Computed values

With r2SCAN with spin–orbit coupling, we obtain for RbSrMnBr5 (C2/c) a magnetocrystalline anisotropy coefficient of 0.037 MJ/m³, a MCA energy of 0.069 meV per magnetic atom and a spin-only magnetisation of 0.20 T.

Calculations on V on Pt's site in PtO2 (P63mc) (in equilibrium with the phases into which the crystal would decompose) with r2SCAN+rVV10 with HSE06 band edges yield a formation energy (EF = Eg/2) of 1.59 eV.

Calculations on N substituting for S in CdGaSbS (R3m) with HSE06 yield an acceptor ionization energy (0/1−) of 0.03 eV and a (0/1−) charge transition level below the CBM of 0.88 eV.

With r2SCAN, we obtain for Sr2HfZrAs4 (P2/m) a dNN(Hf–As) of 2.75 Å, a dNN(Zr–As) of 2.77 Å and a dNN(Sr–As) of 3.08 Å.

Calculations on an YC2 contact to AlGaN2 (0001) with r2SCAN yield an energy per unit interface area of 0.73 J/m2.

Calculations on PdAu2 (C2/m) with r2SCAN yield an imaginary dielectric function ε2 (interband only) at 3 eV of 11 and an imaginary dielectric function ε2 (interband only) at 5 eV of 4.9.

With r2SCAN, we obtain for K3Ta2AsS11 (Cc) an effective mass of holes in the [10−1] direction of 4.8 m_e, a hole mass along an axis tilted 22° from [101] of 15 m_e and a b-axis hole effective mass of 38 m_e.

Calculations on Na2InLaIBr5 (P1) with PET-MAD-S 1.6 (machine-learned potential) yield a GH of 5.24 GPa, a VRH Young's modulus of 14.12 GPa, a Poisson's ratio (Voigt–Reuss–Hill average) of 0.347, a polycrystalline longitudinal sound velocity of 2.420 km s⁻¹, a polycrystalline shear wave velocity of 1.173 km s⁻¹ and a θD from the mean sound velocity of 118.8 K.

Calculations on a (010)-oriented Ca2LaZn surface (Cmcm) with r2SCAN+rVV10 yield an E_surf of 0.68 J/m2.

Calculations on NbVIr2 (P4/mmm) with r2SCAN yield a V-site μ_spin magnitude (incl. SOC) of 1.36 Bohr magnetons.

Calculations on R-3m Ti8C5(0001) on Pnma BaCO3(100), fit 2 with r2SCAN+rVV10 with HSE06 band edges (remark: this method failed a lab check: a barrier's change between two metals on one substrate) yield an n-type Schottky barrier of 2.23 eV and a p-type Schottky barrier of 4.04 eV.

With r2SCAN, we obtain for a configurationally random alloy of CdSiAsP (I-42d) a formation energy of -0.24 eV/atom.